Calculated properties

Compound & Symmetry & Case & Functional & Remark & Result \\
\hline
TiGeSi (131) & Cmcm & - & DFT (r2SCAN) & on (131), O next to Ti, H to Si and Ti & H2O dissociation barrier relative to the adsorbed molecule at the r2SCAN level 0.63 eV; r²SCAN transition state energy for dissociative chemisorption of H2O -0.245 eV \\
NbB3 & C2/c & - & DFT (r2SCAN) & - & average volume per atom 8.7 Å³ per atom \\
Cu2TeI5Br & P1 & - & HSE06+D3(BJ) & - & bulk modulus B0 20 GPa \\
MgGe2Te2 & P-3m1 & - & r²SCAN+rVV10 & - & bulk modulus B0 49 GPa \\
CaIrO3 & Cmcm & dilute Ge solute & DFT (r2SCAN) & it replaces Ir; with a chemical potential of -0.12 eV for the replaced atom & enthalpy of solution from the pure element -2.79 eV \\
HfTa2C3 & P-3m1 & spin-orbit: if heavy & the Boltzmann equation for a metal (r²SCAN, scaled by Ziman's formula, with PBEsol's spin-orbit correction) & - & Ziman resistivity ρe-ph at T = 77 K (r²SCAN plus SOC correction, if any) 3.04 μΩ cm \\
kagome Fe3Sn2 & R-3m & - & r²SCAN+DMFT at 600 K with a fixed double counting, paramagnetic, with an assumed rate for phonons & - & ρ(T = 600 K) calculated within DMFT 191 μΩ cm \\
Ba2Cu2O5 & Pna21 & - & r²SCAN + SOC & The undoped crystal's own electrons and holes change the coefficient by 10 μV/K or more up to 10¹⁹ per cm³ at 900 K, and the second set's often at heavier doping and lower temperature too. Those values, of which some even have their sign reversed, hang on the gap, and on giving electrons and holes the same relaxation time. r2SCAN usually makes a gap too narrow; The holes are so heavy that they may hop rather than move in bands, which the calculation assumes & thermopower S (undoped, T = 900 K) -466 μV/K \\
Ga7S10 & R32 & neutral vacancy on the S sublattice (V_{S}), Wyckoff position 9e at (0.18, 0, 0.5), S-rich limit & DFT (r2SCAN) & - & defect formation enthalpy ΔHf 1.70 eV \\
cubic SrVO3 & Pm-3m & - & r²SCAN+U, with independent particles & - & Im(ñ) of the film at 365 nm 0.77; film refractive index at 365 nm 2.17 \\
CaLaBiTe & R3m & - & r²SCAN+rVV10 & - & bulk modulus B0 44 GPa \\
Ca3YAl8 & R3m & - & DFT (r2SCAN) & - & ratio of absorption cross-section to particle volume for a small sphere suspended in water at wavelengths of 400 to 700 nm 15 μm²/μm³; ratio of absorption cross-section to particle volume for a small sphere suspended in water at wavelengths of 700 to 1350 nm 6.2 μm²/μm³ \\
bixbyite In2O3 & Ia-3 & Si on In's site next to Zn on In's site & hybrid DFT (HSE06) & - & charge-state transition level (+/0) referenced to the VBM 0.95 eV; charge-state transition level (+/0) under the CBM 1.65 eV \\
Ag2Mg2TeO6 & C2/m & T = 600 K & DFT (r2SCAN) & - & phonon frequency below which 50% of the heat is carried 47 cm-1; phonon frequency below which 90% of the heat is carried 183 cm-1 \\
hexagonal lithium phosphide (10-10) & - & outermost layer a half layer of Li, subsurface Li2P & DFT (r2SCAN) & - & mean of the two principal surface stresses (tension positive) 0.7 N/m \\
Cs2UO2Br4 & P21/c & - & r²SCAN+rVV10 & - & hull distance 0.0 meV atom⁻¹; atomisation energy per atom 4.43 eV per atom; density 4.82 g/cc; formation energy with SOC -2.304 eV per atom \\
ZrSSe/MoxW1−xSe2 (x = 0.25) heterobilayer & - & - & r²SCAN+rVV10 with HSE06 band edges & this method failed a lab check: barrier for holes & band offset VBM(Mo0.25W0.75Se2) − VBM(ZrSSe) 0.927 eV \\
Sc2Ag2C & R-3m & - & DFT (r2SCAN) & - & elastic stiffness constant C11 151 GPa; elastic stiffness constant C12 63.7 GPa; elastic stiffness constant C13 60.1 GPa; elastic stiffness constant C33 158 GPa; elastic stiffness constant C44 40.7 GPa; elastic stiffness constant C14 18.0 GPa \\
Ba2Au2Bi & Immm & - & r²SCAN+rVV10 & - & unscreened intraband plasma energy 3.79 eV; unscreened plasma energy (minimum over polarisation directions) 2.12 eV; lowest bulk plasmon energy 8.07 eV; solar absorptance αs (opaque) 51 %; daylight transmission at 10 nm thickness 28 %; spectral width of the hyperbolic regime 0.07 eV \\
R-3m GeSb2Te4(0001) on Pnma SrV2O6(100) & - & - & r²SCAN+rVV10 with HSE06 band edges & - & band offset VBM(GeSb2Te4) − VBM(SrV2O6) 3.77 eV \\
CaIn2Te4 & Cccm & - & r²SCAN+rVV10 & - & electron occupation of the 5s subshell per indium atom 1.1; mean energy of the filled indium 5s states measured from the valence band edge -5.67 eV; electron occupation of the 5p subshell per indium atom 1.7; electron occupation of the 5s subshell per tellurium atom 1.8; mean energy of the filled tellurium 5s states measured from the valence band edge -10.55 eV; electron occupation of the 5p subshell per tellurium atom 4.6 \\
Ba4Ti3O10 & Fmm2 & Al on Ti's site, site 8c at 0 0.14 0.49 & r²SCAN with HSE06 band edges & - & charge-state transition level (0/−) referenced to the VBM 0.87 eV; charge-state transition level (0/−) under the CBM 2.97 eV \\
HfV2N3 & C2/m & - & DFT (r2SCAN) & - & average volume per atom 10.1 Å³ per atom \\
NiPSe4 & C2/m & - & r²SCAN+rVV10 & - & ε′(633 nm) 7.0; imaginary permittivity ε″ at 633 nm 12 \\
La2Cu4Ga3Sn & P-4m2 & - & DFT (r2SCAN) & - & electronic DOS at the Fermi energy 0.49 per eV per atom \\
Zr2GeO6 (31-1) & C2/c & - & DFT (r2SCAN) & - & specific surface energy 1.43 J/m2 \\
Y4Au3Li & P4/mmm & +2.4% (001) biaxial strain & DFT (r2SCAN) & - & average volume per atom 24.4 Å³ per atom \\
TlInF6 & P-31c & - & DFT (r2SCAN) & - & mean net atomic charge of Tl from Bader analysis 2.01 e; mean net atomic charge of In from Bader analysis 2.23 e; mean net atomic charge of F from Bader analysis -0.71 e \\
C12H14Cl4N2Pt & P-1 & - & hybrid DFT (HSE06) & - & theoretical bandgap 3.29 eV \\
ErB2C2 & P4/mbm & - & r²SCAN + SOC & The undoped crystal's own electrons and holes change the coefficient by 10 μV/K or more up to 10²¹ per cm³ at 300 K, up to 10²¹ at 600 K and up to 10²¹ at 900 K, and the second set's often at heavier doping and lower temperature too. Those values, of which some even have their sign reversed, hang on the overlap, and on giving electrons and holes the same relaxation time. r2SCAN can close a real gap. In the DFT code and without spin-orbit coupling, HSE06 gives these bands no gap & undoped Seebeck coefficient at 300 K in the density-of-states scattering model -6 μV/K; undoped Seebeck coefficient at 600 K in the density-of-states scattering model -4 μV/K; undoped Seebeck coefficient at 900 K in the density-of-states scattering model -2 μV/K \\
Rb3La2PuS6 & C2/m & - & r²SCAN+rVV10 & - & Pu local moment 4.74 μB \\
CsBaBiTeO6 (110) & F-43m & - & DFT (r2SCAN) & - & specific surface energy 0.64 J/m2 \\